Q: What does r2SCAN meta-GGA give for a neutral Ti-on-Nb antisite defect in ordered TiTa$_{0.5}$Nb$_{0.5}$Ru$_2$ (space group R$\bar{3}$m) (supercell of 32 atoms)?
A: The mean outward NN displacement Δr around the defect is -0.026 Å and the maximum atomic displacement in the host lattice is 0.028 Å.

Q: What does DFT (PBEsol) give for a neutral vacancy on the W sublattice in TaWMoN$_3$ (space group P3m1) (supercell of 24 atoms)?
A: The mean outward NN displacement Δr around the defect is 0.055 Å and the maximum atomic displacement in the host lattice is 0.093 Å.